DFT results

r²SCAN run on Ti2Rh2Zn (Immm) finished: colour CIELAB (L*) = 76, colour CIELAB (a*) = 0.00, colour CIELAB (b*) = -5, colour CIELAB (C*) = 5